{"formula": "SmMn2Ge2", "sg": "I4/mmm, No. 139", "xc": "r2SCAN meta-GGA", "unit-cell volume [Å³]": 185.9, "number of formula units Z": 2, "volume per atom [Å³]": 18.59}
{"formula": "MnCu5Au4", "sg": "C2/m, No. 12", "xc": "r2SCAN meta-GGA", "unit-cell volume [Å³]": 286.8, "number of formula units Z": 2, "volume per atom [Å³]": 14.34}
{"formula": "MgZr3O", "sg": "Pm-3m, No. 221", "xc": "DFT (PBEsol)", "unit-cell volume (5 atoms) [Å³]": 89.05, "volume per atom [Å³]": 17.81}
{"formula": "Sn3GeTe4", "sg": "I-43m, No. 217", "xc": "r²SCAN+rVV10", "unit-cell volume [Å³]": 1944, "number of formula units Z": 8}
{"formula": "Zr2IrCo", "sg": "R-3m", "xc": "DFT (PBEsol)", "unit-cell volume (hexagonal axes) [Å³]": 199.9, "number of atoms in the cell": 12}
{"formula": "BaGaSnH", "sg": "P3m1", "xc": "LAK", "unit-cell volume (4 atoms) [Å³]": 103.1, "volume per atom [Å³]": 25.78}
{"formula": "K2P2S6", "sg": "Immm, No. 71", "xc": "r²SCAN+rVV10", "unit-cell volume [Å³]": 503.4, "number of formula units Z": 2}
{"formula": "MgZn2As2", "sg": "P-3m1, No. 164", "xc": "r²SCAN+rVV10", "unit-cell volume [Å³]": 93.90, "number of atoms in the cell": 5}
{"formula": "InGa2PSb2", "sg": "P3m1", "xc": "DFT (PBEsol)", "unit-cell volume (6 atoms) [Å³]": 165.3}
{"formula": "CuTiP2", "sg": "P4/nmm", "xc": "MS-B86bl", "unit-cell volume (8 atoms) [Å³]": 108.3, "volume per atom [Å³]": 13.53}
{"formula": "LuGaSn", "sg": "Imma, No. 74", "xc": "MACE-MPA-0 (machine-learned potential)", "unit-cell volume (Z = 4) [Å³]": 283.4}
{"formula": "AgAlGeO4", "sg": "I-4, No. 82", "xc": "r²SCAN+rVV10", "unit-cell volume (14 atoms) [Å³]": 195.6, "volume per atom [Å³]": 13.97}
{"formula": "BiSbSe3", "sg": "R3m, No. 160", "xc": "DFT-LDA", "unit-cell volume (hexagonal axes, Z = 3) [Å³]": 396.1}
{"formula": "LiZrNiIn", "sg": "P4_222, No. 93", "xc": "SG4", "unit-cell volume (Z = 4) [Å³]": 261.0}
{"formula": "Ag2PbSe2O8", "sg": "R-3m", "xc": "DFT (PBEsol)", "unit-cell volume (hexagonal axes) [Å³]": 533.4, "number of formula units Z": 3}
{"formula": "Fe6GaSi", "sg": "R-3m, No. 166", "xc": "r2SCAN meta-GGA", "unit-cell volume (hexagonal axes) [Å³]": 279.4, "number of atoms in the cell": 24, "volume per atom [Å³]": 11.64}